Computed values

compound; symmetry; case; theory; displacement of surface oxygen atoms away from the middle of the slab [Å]
RbPbIO6(10-12) slab; P6322, #182; O-terminated, with O and 2 O beneath; r2SCAN; -0.28